Computed values

[r2SCAN] Sr₂NdCu₂GaO₇ (Ima2, No. 46): AFM transition temperature T_N with 4f local moments omitted = 200 K, MFA critical temperature neglecting the 4f magnetic moments = 356 K, Curie-Weiss temperature Θ_CW (4f moments not included) = -317 K, magnon bandwidth W = 413 meV, maximum magnon velocity = 130 km s⁻¹